{"formula": "Ba2GaGeN", "sg": "P2_1/m", "case": "electrons as charge carriers", "xc": "HSE06 + SOC", "highest power factor normalised by the relaxation time at 300 K [×10¹⁰ W/(m K² s)]": 7.9, "highest power factor normalised by the relaxation time at 600 K [×10¹⁰ W/(m K² s)]": 21, "highest power factor normalised by the relaxation time at 900 K [×10¹⁰ W/(m K² s)]": 35}
{"formula": "huntite-type Al3B4O12Y", "case": "electrons as charge carriers", "xc": "r²SCAN + SOC", "highest power factor normalised by the relaxation time at 300 K [×10¹⁰ W/(m K² s)]": 12, "highest power factor normalised by the relaxation time at 600 K [×10¹⁰ W/(m K² s)]": 14, "highest power factor normalised by the relaxation time at 900 K [×10¹⁰ W/(m K² s)]": 12}
{"formula": "ordered AgInTe1.5Se0.5", "sg": "C2", "case": "electrons as charge carriers", "xc": "r²SCAN + SOC", "remark": "The undoped crystal's own electrons and holes change the coefficient by 10 μV/K or more up to 10¹⁸ per cm³ at 900 K, and the second set's often at heavier doping and lower temperature too. Those values hang on the gap, and on giving electrons and holes the same relaxation time. r2SCAN usually makes a gap too narrow. HSE06 gives these bands a gap of 0.79 eV", "maximum power factor divided by relaxation time at 900 K with a Seebeck coefficient magnitude of at least 100 μV/K [×10¹⁰ W/(m K² s)]": 4.8}
{"formula": "half-Heusler ScNiSb", "sg": "F-43m", "case": "holes", "xc": "r²SCAN + SOC", "remark": "The undoped crystal's own electrons and holes change the coefficient by 10 μV/K or more up to 10¹⁹ per cm³ at 600 K and up to 10²⁰ at 900 K, and the second set's often at heavier doping and lower temperature too. Those values hang on the gap, and on giving electrons and holes the same relaxation time. HSE06 gives these bands a gap of 0.35 eV", "maximum power factor divided by relaxation time at 300 K with a Seebeck coefficient magnitude of at least 100 μV/K [×10¹⁰ W/(m K² s)]": 11}
{"formula": "ClH2NdO2", "sg": "P2_1/m", "case": "hole carriers", "xc": "HSE06", "highest power factor normalised by the relaxation time at 300 K [×10¹⁰ W/(m K² s)]": 15, "highest power factor normalised by the relaxation time at 600 K [×10¹⁰ W/(m K² s)]": 37, "highest power factor normalised by the relaxation time at 900 K [×10¹⁰ W/(m K² s)]": 50}
{"formula": "CuLaS2", "sg": "P2_1/c", "case": "hole carriers", "xc": "HSE06 + SOC", "maximum power factor divided by relaxation time at 300 K with a Seebeck coefficient magnitude of at least 100 μV/K [×10¹⁰ W/(m K² s)]": 4.2, "maximum power factor divided by relaxation time at 600 K with a Seebeck coefficient magnitude of at least 100 μV/K [×10¹⁰ W/(m K² s)]": 15}
{"formula": "LiGaBr4", "sg": "P21/c", "case": "holes", "xc": "HSE06 + SOC", "highest power factor normalised by the relaxation time at 300 K [×10¹⁰ W/(m K² s)]": 6.1, "highest power factor normalised by the relaxation time at 600 K [×10¹⁰ W/(m K² s)]": 11, "highest power factor normalised by the relaxation time at 900 K [×10¹⁰ W/(m K² s)]": 12}
{"formula": "ordered Mg0.75Hg0.25Se", "sg": "P-43m", "case": "hole carriers", "xc": "r²SCAN + SOC", "maximum power factor divided by relaxation time at 300 K with a Seebeck coefficient magnitude of at least 100 μV/K [×10¹⁰ W/(m K² s)]": 11}
{"formula": "B7WY3", "sg": "Cmcm", "case": "hole carriers", "xc": "HSE06 + SOC", "highest power factor normalised by the relaxation time at 300 K [×10¹⁰ W/(m K² s)]": 13, "highest power factor normalised by the relaxation time at 600 K [×10¹⁰ W/(m K² s)]": 15, "highest power factor normalised by the relaxation time at 900 K [×10¹⁰ W/(m K² s)]": 8.0}
{"formula": "perovskite HgO3Ti", "sg": "R-3c", "case": "electrons as charge carriers", "xc": "HSE06 + SOC", "maximum power factor divided by relaxation time at 600 K with a Seebeck coefficient magnitude of at least 100 μV/K [×10¹⁰ W/(m K² s)]": 7.8}
{"formula": "Au2CsF7", "sg": "C2/c", "case": "hole carriers", "xc": "HSE06 + SOC", "remark": "The holes are so heavy that they may hop rather than move in bands, which the calculation assumes", "highest power factor normalised by the relaxation time at 300 K [×10¹⁰ W/(m K² s)]": 4.8, "highest power factor normalised by the relaxation time at 600 K [×10¹⁰ W/(m K² s)]": 5.0, "highest power factor normalised by the relaxation time at 900 K [×10¹⁰ W/(m K² s)]": 4.6}
{"formula": "Ba2LaNbO6", "sg": "C2/m", "case": "hole carriers", "xc": "r²SCAN + SOC", "highest power factor normalised by the relaxation time at 300 K [×10¹⁰ W/(m K² s)]": 24, "highest power factor normalised by the relaxation time at 600 K [×10¹⁰ W/(m K² s)]": 37, "highest power factor normalised by the relaxation time at 900 K [×10¹⁰ W/(m K² s)]": 43}
{"formula": "Ba2O7Ta2", "sg": "Imma", "case": "electrons as charge carriers", "xc": "r²SCAN + SOC", "highest power factor normalised by the relaxation time at 300 K [×10¹⁰ W/(m K² s)]": 4.6, "highest power factor normalised by the relaxation time at 600 K [×10¹⁰ W/(m K² s)]": 13, "highest power factor normalised by the relaxation time at 900 K [×10¹⁰ W/(m K² s)]": 20}
{"formula": "paraelectric Bi2O9SrTa2", "sg": "I4/mmm", "case": "hole carriers", "xc": "r²SCAN + SOC", "highest power factor normalised by the relaxation time at 300 K [×10¹⁰ W/(m K² s)]": 19, "highest power factor normalised by the relaxation time at 600 K [×10¹⁰ W/(m K² s)]": 30, "highest power factor normalised by the relaxation time at 900 K [×10¹⁰ W/(m K² s)]": 36}
{"formula": "Ag2S2SnTe2Zn", "sg": "Fmm2", "case": "electrons as charge carriers", "xc": "r²SCAN + SOC", "remark": "The undoped crystal's own electrons and holes change the coefficient by 10 μV/K or more up to 10¹⁹ per cm³ at 300 K, up to 10²⁰ at 600 K and up to 10²⁰ at 900 K, and the second set's often at heavier doping and lower temperature too. Those values, of which some even have their sign reversed, hang on the overlap, and on giving electrons and holes the same relaxation time. r2SCAN can close a real gap. HSE06 gives these bands a gap of 0.24 eV", "maximum power factor divided by relaxation time at 900 K with a Seebeck coefficient magnitude of at least 100 μV/K [×10¹⁰ W/(m K² s)]": 24}
{"formula": "S2Sb2Se", "sg": "R-3m", "case": "hole carriers", "xc": "r²SCAN + SOC", "remark": "The undoped crystal's own electrons and holes change the coefficient by 10 μV/K or more up to 10¹⁸ per cm³ at 600 K and up to 10¹⁹ at 900 K, and the second set's often at heavier doping and lower temperature too. Those values, of which some even have their sign reversed, hang on the gap, and on giving electrons and holes the same relaxation time. r2SCAN usually makes a gap too narrow. HSE06 gives these bands a gap of 0.76 eV", "highest power factor normalised by the relaxation time at 300 K [×10¹⁰ W/(m K² s)]": 31, "highest power factor normalised by the relaxation time at 600 K [×10¹⁰ W/(m K² s)]": 72, "highest power factor normalised by the relaxation time at 900 K [×10¹⁰ W/(m K² s)]": 100}
{"formula": "Pb3SnTe4", "sg": "P4/mmm", "case": "hole carriers", "xc": "HSE06 + SOC", "maximum power factor divided by relaxation time at 300 K with a Seebeck coefficient magnitude of at least 100 μV/K [×10¹⁰ W/(m K² s)]": 3.0}
{"formula": "GaAl3O6", "sg": "P-1", "case": "electrons", "xc": "HSE06 + SOC", "highest power factor normalised by the relaxation time at 300 K [×10¹⁰ W/(m K² s)]": 2.5, "highest power factor normalised by the relaxation time at 600 K [×10¹⁰ W/(m K² s)]": 7.0, "highest power factor normalised by the relaxation time at 900 K [×10¹⁰ W/(m K² s)]": 13}
{"formula": "TbAuGe", "sg": "P63mc", "case": "holes", "xc": "HSE06", "highest power factor normalised by the relaxation time at 300 K [×10¹⁰ W/(m K² s)]": 0.93, "highest power factor normalised by the relaxation time at 600 K [×10¹⁰ W/(m K² s)]": 3.9, "highest power factor normalised by the relaxation time at 900 K [×10¹⁰ W/(m K² s)]": 9.0}
{"formula": "GePtSe3", "sg": "C2/m", "case": "electrons as charge carriers", "xc": "r²SCAN + SOC", "remark": "The undoped crystal's own electrons and holes change the coefficient by 10 μV/K or more up to 10¹⁸ per cm³ at 900 K, and the second set's often at heavier doping and lower temperature too. Those values hang on the gap, and on giving electrons and holes the same relaxation time. r2SCAN usually makes a gap too narrow. HSE06 gives these bands a gap of 1.34 eV", "maximum power factor divided by relaxation time at 300 K with a Seebeck coefficient magnitude of at least 100 μV/K [×10¹⁰ W/(m K² s)]": 2.6, "maximum power factor divided by relaxation time at 600 K with a Seebeck coefficient magnitude of at least 100 μV/K [×10¹⁰ W/(m K² s)]": 7.6}
{"formula": "Rb2Te5", "sg": "C2/m", "case": "electrons as charge carriers", "xc": "r²SCAN + SOC", "remark": "The undoped crystal's own electrons and holes change the coefficient by 10 μV/K or more up to 10¹⁸ per cm³ at 600 K and up to 10¹⁹ at 900 K, and the second set's often at heavier doping and lower temperature too. Those values hang on the gap, and on giving electrons and holes the same relaxation time. r2SCAN usually makes a gap too narrow. HSE06 gives these bands a gap of 0.76 eV", "highest power factor normalised by the relaxation time at 300 K [×10¹⁰ W/(m K² s)]": 36, "highest power factor normalised by the relaxation time at 600 K [×10¹⁰ W/(m K² s)]": 78, "highest power factor normalised by the relaxation time at 900 K [×10¹⁰ W/(m K² s)]": 110}
{"formula": "BaTiO3", "sg": "Amm2", "case": "holes", "xc": "HSE06 + SOC", "highest power factor normalised by the relaxation time at 300 K [×10¹⁰ W/(m K² s)]": 25, "highest power factor normalised by the relaxation time at 600 K [×10¹⁰ W/(m K² s)]": 53, "highest power factor normalised by the relaxation time at 900 K [×10¹⁰ W/(m K² s)]": 78}
{"formula": "Cu2SiTe2Se", "sg": "Cmc21", "case": "holes", "xc": "r²SCAN + SOC", "remark": "The undoped crystal's own electrons and holes change the coefficient by 10 μV/K or more up to 10¹⁹ per cm³ at 600 K and up to 10²⁰ at 900 K, and the second set's often at heavier doping and lower temperature too. Those values, of which some even have their sign reversed, hang on the gap, and on giving electrons and holes the same relaxation time. r2SCAN usually makes a gap too narrow. HSE06 gives these bands a gap of 0.94 eV", "highest power factor normalised by the relaxation time at 300 K [×10¹⁰ W/(m K² s)]": 11, "highest power factor normalised by the relaxation time at 600 K [×10¹⁰ W/(m K² s)]": 25, "highest power factor normalised by the relaxation time at 900 K [×10¹⁰ W/(m K² s)]": 38}
{"formula": "LaO3Sc", "sg": "R-3c", "case": "electrons as charge carriers", "xc": "HSE06 + SOC", "highest power factor normalised by the relaxation time at 300 K [×10¹⁰ W/(m K² s)]": 8.4, "highest power factor normalised by the relaxation time at 600 K [×10¹⁰ W/(m K² s)]": 27, "highest power factor normalised by the relaxation time at 900 K [×10¹⁰ W/(m K² s)]": 46}
{"formula": "InS2Tl-III", "sg": "P6_3/mmc", "case": "electrons as charge carriers", "xc": "HSE06 + SOC", "highest power factor normalised by the relaxation time at 300 K [×10¹⁰ W/(m K² s)]": 4.7, "highest power factor normalised by the relaxation time at 600 K [×10¹⁰ W/(m K² s)]": 12, "highest power factor normalised by the relaxation time at 900 K [×10¹⁰ W/(m K² s)]": 27}